Computed values

[hybrid DFT (HSE06)] CsTmMnCl6 [P312] (remark: 4f levels left out): calculated least direct gap = 5.65 eV